r²SCAN gives Co3Si6H (P-3m1) (remark: the crystal is unstable) an energy released on reaction with solid Cu of 0.10 eV per Cu atom.